Calculated properties

r²SCAN with spin–orbit coupling run on Sn(SeO3)2 (P21/c), electrons finished: highest power factor over relaxation time (300 K) = 9.6 ×10¹⁰ W/(m K² s), highest power factor over relaxation time (600 K) = 23 ×10¹⁰ W/(m K² s), highest power factor over relaxation time (900 K) = 33 ×10¹⁰ W/(m K² s)
HSE06 with spin–orbit coupling run on Na₂S₄O₆·2H₂O (C2, no. 5), positive charge carriers (holes) finished: highest power factor over relaxation time (300 K) = 15 ×10¹⁰ W/(m K² s), highest power factor over relaxation time (600 K) = 20 ×10¹⁰ W/(m K² s), highest power factor over relaxation time (900 K) = 22 ×10¹⁰ W/(m K² s)
r²SCAN with spin–orbit coupling run on AgAlTeS (I2₁2₁2₁, no. 24), positive charge carriers (holes) finished: highest power factor over relaxation time (300 K) = 17 ×10¹⁰ W/(m K² s), highest power factor over relaxation time (600 K) = 34 ×10¹⁰ W/(m K² s), highest power factor over relaxation time (900 K) = 43 ×10¹⁰ W/(m K² s)
HSE06 with spin–orbit coupling run on Bi3AsS6 (P21/m), holes finished: highest power factor over relaxation time (300 K) = 10 ×10¹⁰ W/(m K² s), highest power factor over relaxation time (600 K) = 15 ×10¹⁰ W/(m K² s), highest power factor over relaxation time (900 K) = 19 ×10¹⁰ W/(m K² s)
r²SCAN with spin–orbit coupling run on tin sulfide (SnS₂) (Fd3̄m, no. 227), electrons in the conduction band finished: highest power factor over relaxation time (300 K) = 8.8 ×10¹⁰ W/(m K² s), highest power factor over relaxation time (600 K) = 24 ×10¹⁰ W/(m K² s), highest power factor over relaxation time (900 K) = 41 ×10¹⁰ W/(m K² s)
r²SCAN with spin–orbit coupling run on yttrium zinc sulfide (Y₂ZnS₄) (Pnma, no. 62), positive charge carriers (holes) finished: highest power factor over relaxation time (300 K) = 7.2 ×10¹⁰ W/(m K² s)
HSE06 with spin–orbit coupling run on CaYCuSe₂S (Cmcm, no. 63), positive charge carriers (holes) finished: highest power factor over relaxation time (with a coefficient of at least 100 microvolt per K, 300 K) = 4.0 ×10¹⁰ W/(m K² s), highest power factor over relaxation time (with a coefficient of at least 100 microvolt per K, 600 K) = 18 ×10¹⁰ W/(m K² s)
r²SCAN with spin–orbit coupling run on Ag₂ZnSiO₄ (I4̄, no. 82), electrons in the conduction band (remark: The undoped crystal's own electrons and holes change the coefficient by 10 μV/K or more up to 10¹⁸ per cm³ at 900 K, and the second set's often at heavier doping and lower temperature too. Those values hang on the gap, and on giving electrons and holes the same relaxation time. r2SCAN usually makes a gap too narrow. HSE06 gives these bands a gap of 2.06 eV) finished: highest power factor over relaxation time (300 K) = 2.4 ×10¹⁰ W/(m K² s), highest power factor over relaxation time (600 K) = 6.5 ×10¹⁰ W/(m K² s), highest power factor over relaxation time (900 K) = 12 ×10¹⁰ W/(m K² s)
r²SCAN with spin–orbit coupling run on Ca2Sn (Pnma), electrons (remark: The undoped crystal's own electrons and holes change the coefficient by 10 μV/K or more up to 10¹⁹ per cm³ at 600 K and up to 10²⁰ at 900 K, and the second set's often at heavier doping and lower temperature too. Those values hang on the gap, and on giving electrons and holes the same relaxation time. r2SCAN usually makes a gap too narrow. HSE06 gives these bands a gap of 0.37 eV) finished: highest power factor over relaxation time (with a coefficient of at least 100 microvolt per K, 300 K) = 11 ×10¹⁰ W/(m K² s)
r²SCAN with spin–orbit coupling run on trigonal Te (P3₁21, no. 152), positive charge carriers (holes) (remark: The undoped crystal's own electrons and holes change the coefficient by 10 μV/K or more up to 10¹⁸ per cm³ at 300 K, up to 10¹⁹ at 600 K and up to 10²⁰ at 900 K, and the second set's often at heavier doping and lower temperature too. Those values hang on the gap, and on giving electrons and holes the same relaxation time. r2SCAN usually makes a gap too narrow. HSE06 gives these bands a gap of 0.37 eV) finished: highest power factor over relaxation time (300 K) = 37 ×10¹⁰ W/(m K² s), highest power factor over relaxation time (600 K) = 95 ×10¹⁰ W/(m K² s), highest power factor over relaxation time (900 K) = 150 ×10¹⁰ W/(m K² s)
HSE06 with spin–orbit coupling run on CdZnSeS (P3m1, no. 156), electrons in the conduction band finished: highest power factor over relaxation time (300 K) = 1.6 ×10¹⁰ W/(m K² s), highest power factor over relaxation time (600 K) = 4.4 ×10¹⁰ W/(m K² s), highest power factor over relaxation time (900 K) = 7.9 ×10¹⁰ W/(m K² s)
r²SCAN with spin–orbit coupling run on zinc aluminum sulfide (Zn₃Al₂S₆) (R3, no. 146), electrons in the conduction band finished: highest power factor over relaxation time (with a coefficient of at least 100 microvolt per K, 300 K) = 2.0 ×10¹⁰ W/(m K² s), highest power factor over relaxation time (with a coefficient of at least 100 microvolt per K, 600 K) = 30 ×10¹⁰ W/(m K² s)
r²SCAN with spin–orbit coupling run on ordered Ba₁.₅Ca₀.₅Ge (Ibam, no. 72), positive charge carriers (holes) (remark: The undoped crystal's own electrons and holes change the coefficient by 10 μV/K or more up to 10¹⁸ per cm³ at 300 K, up to 10¹⁹ at 600 K and up to 10²⁰ at 900 K, and the second set's often at heavier doping and lower temperature too. Those values, of which some even have their sign reversed, hang on the gap, and on giving electrons and holes the same relaxation time. r2SCAN usually makes a gap too narrow. HSE06 gives these bands a gap of 0.33 eV) finished: highest power factor over relaxation time (with a coefficient of at least 100 microvolt per K, 300 K) = 5.8 ×10¹⁰ W/(m K² s)
HSE06 with spin–orbit coupling run on potassium lead oxide (K₂Pb₂O₃) (I2₁3, no. 199), electrons in the conduction band finished: highest power factor over relaxation time (with a coefficient of at least 100 microvolt per K, 300 K) = 2.7 ×10¹⁰ W/(m K² s), highest power factor over relaxation time (with a coefficient of at least 100 microvolt per K, 600 K) = 11 ×10¹⁰ W/(m K² s)
HSE06 with spin–orbit coupling run on magnesium tantalum oxide (Mg₂Ta₂O₇) (P1̄, no. 2), positive charge carriers (holes) finished: highest power factor over relaxation time (300 K) = 13 ×10¹⁰ W/(m K² s), highest power factor over relaxation time (600 K) = 25 ×10¹⁰ W/(m K² s), highest power factor over relaxation time (900 K) = 29 ×10¹⁰ W/(m K² s)
r²SCAN with spin–orbit coupling run on K₂(HCO₃)F·H₂O (P2₁/m, no. 11), positive charge carriers (holes) (remark: The holes are so heavy that they may hop rather than move in bands, which the calculation assumes) finished: highest power factor over relaxation time (300 K) = 9.0 ×10¹⁰ W/(m K² s), highest power factor over relaxation time (600 K) = 6.7 ×10¹⁰ W/(m K² s), highest power factor over relaxation time (900 K) = 4.9 ×10¹⁰ W/(m K² s)
HSE06 with spin–orbit coupling run on magnesium gallium selenide (Mg₂Ga₂Se₅) (P3̄m1, no. 164), positive charge carriers (holes) finished: highest power factor over relaxation time (with a coefficient of at least 100 microvolt per K, 300 K) = 2.5 ×10¹⁰ W/(m K² s)
r²SCAN with spin–orbit coupling run on Ba₂NCl (R3̄m, no. 166), positive charge carriers (holes) (remark: The undoped crystal's own electrons and holes change the coefficient by 10 μV/K or more up to 10¹⁸ per cm³ at 900 K, and the second set's often at heavier doping and lower temperature too. Those values hang on the gap, and on giving electrons and holes the same relaxation time. r2SCAN usually makes a gap too narrow. HSE06 gives these bands a gap of 1.88 eV) finished: highest power factor over relaxation time (300 K) = 19 ×10¹⁰ W/(m K² s), highest power factor over relaxation time (600 K) = 30 ×10¹⁰ W/(m K² s), highest power factor over relaxation time (900 K) = 35 ×10¹⁰ W/(m K² s)
r²SCAN with spin–orbit coupling run on strontium zirconium tungsten oxide (SrZrWO₆) (P3̄1c, no. 163), electrons in the conduction band (remark: The electrons are so heavy that they may hop rather than move in bands, which the calculation assumes) finished: highest power factor over relaxation time (300 K) = 5.4 ×10¹⁰ W/(m K² s), highest power factor over relaxation time (600 K) = 6.0 ×10¹⁰ W/(m K² s), highest power factor over relaxation time (900 K) = 5.8 ×10¹⁰ W/(m K² s)
HSE06 with spin–orbit coupling run on spinel MgSc₂Se₄, positive charge carriers (holes) finished: highest power factor over relaxation time (300 K) = 6.5 ×10¹⁰ W/(m K² s), highest power factor over relaxation time (600 K) = 17 ×10¹⁰ W/(m K² s), highest power factor over relaxation time (900 K) = 29 ×10¹⁰ W/(m K² s)
HSE06 with spin–orbit coupling run on β-SnF₂, positive charge carriers (holes) finished: highest power factor over relaxation time (300 K) = 4.6 ×10¹⁰ W/(m K² s), highest power factor over relaxation time (600 K) = 13 ×10¹⁰ W/(m K² s), highest power factor over relaxation time (900 K) = 22 ×10¹⁰ W/(m K² s)
r²SCAN with spin–orbit coupling run on AuBS₂ (C2/c, no. 15), electrons in the conduction band finished: highest power factor over relaxation time (300 K) = 17 ×10¹⁰ W/(m K² s), highest power factor over relaxation time (600 K) = 37 ×10¹⁰ W/(m K² s), highest power factor over relaxation time (900 K) = 52 ×10¹⁰ W/(m K² s)
r²SCAN with spin–orbit coupling run on wurtzite BeSe (P63mc), holes finished: highest power factor over relaxation time (300 K) = 5.2 ×10¹⁰ W/(m K² s), highest power factor over relaxation time (600 K) = 17 ×10¹⁰ W/(m K² s), highest power factor over relaxation time (900 K) = 33 ×10¹⁰ W/(m K² s)
HSE06 with spin–orbit coupling run on 15R-SiC, positive charge carriers (holes) finished: highest power factor over relaxation time (300 K) = 13 ×10¹⁰ W/(m K² s), highest power factor over relaxation time (600 K) = 33 ×10¹⁰ W/(m K² s), highest power factor over relaxation time (900 K) = 54 ×10¹⁰ W/(m K² s)